Computed values

PET-MAD-S 1.6 (machine-learned potential) run on AuCuAl [Ama2] finished: wavenumber of the lowest-lying optical phonon at the Brillouin zone centre (negative if imaginary) = 44.64 cm-1